Computed values

Compound, Method, Remark, Static permittivity of the film's bulk crystal along the normal, Electronic permittivity of the film's bulk crystal along the normal
LaLuO3 (100)/Au (110) interface, r2SCAN+rVV10, this method missed its lab check, 25.0, 4.44
Pnma YF3(010) on Fm-3m TaN(100), r2SCAN+rVV10, this method missed its lab check, 8.93, 2.59